Calculated properties

rhombohedral CoAg2Al2(11-20) slab (No. 160), 8.4 Å slab; DFT-r2SCAN; net magnetic moment 0.34 μB per atom
orthorhombic Sn3GeTe4 (No. 65); DFT-PBEsol; volume 29.5 Å³ per atom
orthorhombic Ca2Sn; DFT-HSE06; computed least direct gap 0.39 eV; computed band gap with spin-orbit coupling 0.37 eV; computed least direct gap with spin-orbit coupling 0.37 eV [measured: band gap = 0.9 eV (PbCl2 type), band gap = 0.9 eV (298 K, from conductivity slope or optical absorption edge, not stated which)]
Rb2ThBr2Cl4 (I4/mmm); r2SCAN+rVV10; field gradient Vzz (Cl) 0.33 ×10²¹ V/m²; field gradient's asymmetry (Cl) 0.26; quadrupole coupling size (Cl) 0.647 MHz; highest NQR line (Cl) 0.327 MHz
orthorhombic TiPdSi (No. 62); DFT-r2SCAN; nearest neighbours (Pd–Si) 2.41 Å; nearest neighbours (Ti–Si) 2.63 Å
orthorhombic Rb2Mo3O10 (No. 62); r2SCAN+U+rVV10; formation energy -2.06 eV per atom
orthorhombic KCuZrF7 (No. 63); r2SCAN+U; energy above hull 4 meV/atom; density 4.08 g/cm³
monoclinic Se2S (No. 5), electrons; r2SCAN + spin-orbit coupling; Seebeck coefficient at 900 K (doping 1e+18 per cm³) -704 μV/K; Seebeck coefficient at 900 K (doping 1e+19 per cm³) -509 μV/K; Seebeck coefficient at 900 K (doping 1e+20 per cm³) -318 μV/K; Seebeck coefficient at 900 K (doping 1e+21 per cm³) -161 μV/K
orthorhombic Mg3AlSb3 (No. 62); r2SCAN shifted to the HSE06 gap + spin-orbit coupling; computed onset above band gap 0.98 eV; onset of direct absorption at 10 per μm 1.56 eV; direct absorption at 589 nm 28 per μm; efficiency of an ideal solar cell 0.5 μm thick by direct absorption 0.7 %
monoclinic MnSb2N4H8S4 (No. 15); r2SCAN+rVV10 shifted to the HSE06 gap; computed onset above band gap 0.52 eV; onset of direct absorption at 10 per μm 3.23 eV; direct absorption at 589 nm 0.63 per μm; efficiency of an ideal solar cell 0.5 μm thick by direct absorption 13.9 %
tetragonal SrCu4Ga2 (No. 140); DFT-r2SCAN; mean Bader basin volume (Sr) 18.5 Å³; mean Bader basin volume (Cu) 14.8 Å³; mean Bader basin volume (Ga) 17.8 Å³
trigonal RbCaUI6 (No. 163); r2SCAN+U; field gradient Vzz (Rb) -0.48 ×10²¹ V/m²; field gradient's asymmetry (Rb) 0.00; quadrupole coupling size (Rb) 1.55 MHz; highest NQR line (Rb) 0.773 MHz; field gradient Vzz (Ca) -0.151 ×10²¹ V/m²; field gradient's asymmetry (Ca) 0.00